Computed values

We ran r2SCAN+rVV10 on Y4SbAs2Se in #10 and found that its σ_abs/V for a small spherical nanoparticle in water at λ = 400–700 nm is 10 μm²/μm³ and its σ_abs/V for a small spherical nanoparticle in water at λ = 700–1350 nm is 11 μm²/μm³.
When MgZr5Ru4 in #123 is calculated with r²SCAN, the σ_abs/V for a small spherical nanoparticle in water at λ = 400–700 nm is 12 μm²/μm³ and the σ_abs/V for a small spherical nanoparticle in water at λ = 700–1350 nm is 4.1 μm²/μm³.
When Y3Se4 in #12 is calculated with r2SCAN+rVV10, the σ_abs/V for a small spherical nanoparticle in water at λ = 400–700 nm is 3.9 μm²/μm³ and the σ_abs/V for a small spherical nanoparticle in water at λ = 700–1350 nm is 12 μm²/μm³.
We ran r²SCAN on TiV2C2 in #166 and found that its σ_abs/V for a small spherical nanoparticle in water at λ = 400–700 nm is 13 μm²/μm³ and its σ_abs/V for a small spherical nanoparticle in water at λ = 700–1350 nm is 4.1 μm²/μm³.
We ran r²SCAN on Rh2IrIn4 in #166 and found that its σ_abs/V for a small spherical nanoparticle in water at λ = 400–700 nm is 22 μm²/μm³ and its σ_abs/V for a small spherical nanoparticle in water at λ = 700–1350 nm is 6.6 μm²/μm³.
When ordered Hf0.5Zr0.5Cu in #123 is calculated with r²SCAN, the σ_abs/V for a small spherical nanoparticle in water at λ = 400–700 nm is 20 μm²/μm³ and the σ_abs/V for a small spherical nanoparticle in water at λ = 700–1350 nm is 6.0 μm²/μm³.
We ran r²SCAN on V2WSi2 in #127 and found that its σ_abs/V for a small spherical nanoparticle in water at λ = 400–700 nm is 14 μm²/μm³ and its σ_abs/V for a small spherical nanoparticle in water at λ = 700–1350 nm is 5.4 μm²/μm³.
When Hf2ZrCu in P4/mmm is calculated with r²SCAN, the σ_abs/V for a small spherical nanoparticle in water at λ = 400–700 nm is 16 μm²/μm³ and the σ_abs/V for a small spherical nanoparticle in water at λ = 700–1350 nm is 4.3 μm²/μm³.
When TiTaCrRh in F-43m is calculated with r²SCAN, the σ_abs/V for a small spherical nanoparticle in water at λ = 400–700 nm is 8.8 μm²/μm³ and the σ_abs/V for a small spherical nanoparticle in water at λ = 700–1350 nm is 3.0 μm²/μm³.
We ran r²SCAN on PdSnTe in #29 and found that its σ_abs/V for a small spherical nanoparticle in water at λ = 400–700 nm is 11 μm²/μm³ and its σ_abs/V for a small spherical nanoparticle in water at λ = 700–1350 nm is 2.7 μm²/μm³.
We ran r²SCAN on LaPdGa3Ge in I4mm and found that its σ_abs/V for a small spherical nanoparticle in water at λ = 400–700 nm is 13 μm²/μm³ and its σ_abs/V for a small spherical nanoparticle in water at λ = 700–1350 nm is 5.8 μm²/μm³.
When TiTaNiPt in #99 is calculated with r²SCAN, the σ_abs/V for a small spherical nanoparticle in water at λ = 400–700 nm is 11 μm²/μm³ and the σ_abs/V for a small spherical nanoparticle in water at λ = 700–1350 nm is 4.5 μm²/μm³.
When L12 Sc3In is calculated with r²SCAN, the σ_abs/V for a small spherical nanoparticle in water at λ = 400–700 nm is 24 μm²/μm³ and the σ_abs/V for a small spherical nanoparticle in water at λ = 700–1350 nm is 5.5 μm²/μm³.
When Ta3NiB7 in Cmcm is calculated with r²SCAN, the σ_abs/V for a small spherical nanoparticle in water at λ = 400–700 nm is 13 μm²/μm³ and the σ_abs/V for a small spherical nanoparticle in water at λ = 700–1350 nm is 4.3 μm²/μm³.
We ran r²SCAN on Ta2V3B6 in Cmmm and found that its σ_abs/V for a small spherical nanoparticle in water at λ = 400–700 nm is 13 μm²/μm³ and its σ_abs/V for a small spherical nanoparticle in water at λ = 700–1350 nm is 4.7 μm²/μm³.
When SrPt2SnSb in P4/nmm is calculated with r²SCAN, the σ_abs/V for a small spherical nanoparticle in water at λ = 400–700 nm is 27 μm²/μm³ and the σ_abs/V for a small spherical nanoparticle in water at λ = 700–1350 nm is 7.3 μm²/μm³.
We ran r²SCAN on SrAg4Al6 in #187 and found that its σ_abs/V for a small spherical nanoparticle in water at λ = 400–700 nm is 13 μm²/μm³ and its σ_abs/V for a small spherical nanoparticle in water at λ = 700–1350 nm is 3.5 μm²/μm³.
We ran r2SCAN+rVV10 on La3As2Se in #164 and found that its σ_abs/V for a small spherical nanoparticle in water at λ = 400–700 nm is 8.8 μm²/μm³ and its σ_abs/V for a small spherical nanoparticle in water at λ = 700–1350 nm is 14 μm²/μm³.
When Ca3CuGa3Ge2 in #189 is calculated with r²SCAN, the σ_abs/V for a small spherical nanoparticle in water at λ = 400–700 nm is 14 μm²/μm³ and the σ_abs/V for a small spherical nanoparticle in water at λ = 700–1350 nm is 4.0 μm²/μm³.
When Ti4RhPd3 in #123 is calculated with r²SCAN, the σ_abs/V for a small spherical nanoparticle in water at λ = 400–700 nm is 16 μm²/μm³ and the σ_abs/V for a small spherical nanoparticle in water at λ = 700–1350 nm is 5.1 μm²/μm³.
We ran r²SCAN on Ta2NbMoB4 in #38 and found that its σ_abs/V for a small spherical nanoparticle in water at λ = 400–700 nm is 15 μm²/μm³ and its σ_abs/V for a small spherical nanoparticle in water at λ = 700–1350 nm is 4.7 μm²/μm³.
We ran r²SCAN on Y3Au4Zn4 in #71 and found that its σ_abs/V for a small spherical nanoparticle in water at λ = 400–700 nm is 30 μm²/μm³ and its σ_abs/V for a small spherical nanoparticle in water at λ = 700–1350 nm is 4.3 μm²/μm³.
We ran r²SCAN on CuSeS in #31 and found that its σ_abs/V for a small spherical nanoparticle in water at λ = 400–700 nm is 18 μm²/μm³ and its σ_abs/V for a small spherical nanoparticle in water at λ = 700–1350 nm is 19 μm²/μm³.
When BaMgGa2 in #11 is calculated with r²SCAN, the σ_abs/V for a small spherical nanoparticle in water at λ = 400–700 nm is 13 μm²/μm³ and the σ_abs/V for a small spherical nanoparticle in water at λ = 700–1350 nm is 4.5 μm²/μm³.
When ScCoPtAl in #216 is calculated with r²SCAN, the σ_abs/V for a small spherical nanoparticle in water at λ = 400–700 nm is 15 μm²/μm³ and the σ_abs/V for a small spherical nanoparticle in water at λ = 700–1350 nm is 5.6 μm²/μm³.
When Sr3Pd2Sb4 in #12 is calculated with r2SCAN+rVV10, the σ_abs/V for a small spherical nanoparticle in water at λ = 400–700 nm is 18 μm²/μm³ and the σ_abs/V for a small spherical nanoparticle in water at λ = 700–1350 nm is 6.3 μm²/μm³.
We ran r²SCAN on Y6As3PS2 in #12 and found that its σ_abs/V for a small spherical nanoparticle in water at λ = 400–700 nm is 9.3 μm²/μm³ and its σ_abs/V for a small spherical nanoparticle in water at λ = 700–1350 nm is 19 μm²/μm³.
When YAu2Zn2Ga2 in #166 is calculated with r²SCAN, the σ_abs/V for a small spherical nanoparticle in water at λ = 400–700 nm is 17 μm²/μm³ and the σ_abs/V for a small spherical nanoparticle in water at λ = 700–1350 nm is 4.9 μm²/μm³.
We ran r²SCAN on HfTa2Al2 in #127 and found that its σ_abs/V for a small spherical nanoparticle in water at λ = 400–700 nm is 13 μm²/μm³ and its σ_abs/V for a small spherical nanoparticle in water at λ = 700–1350 nm is 6.7 μm²/μm³.
We ran r²SCAN on CeCuGe in #194 and found that its σ_abs/V for a small spherical nanoparticle in water at λ = 400–700 nm is 16 μm²/μm³ and its σ_abs/V for a small spherical nanoparticle in water at λ = 700–1350 nm is 4.5 μm²/μm³.
We ran r²SCAN on Ba2SrGa2Si2 in #71 and found that its σ_abs/V for a small spherical nanoparticle in water at λ = 400–700 nm is 12 μm²/μm³ and its σ_abs/V for a small spherical nanoparticle in water at λ = 700–1350 nm is 5.0 μm²/μm³.
We ran r²SCAN on Y2Fe3Ru in #194 and found that its σ_abs/V for a small spherical nanoparticle in water at λ = 400–700 nm is 14 μm²/μm³ and its σ_abs/V for a small spherical nanoparticle in water at λ = 700–1350 nm is 4.4 μm²/μm³.